When PdF4 (I41md) is calculated with BLYP, the computed band gap is 0.97 eV.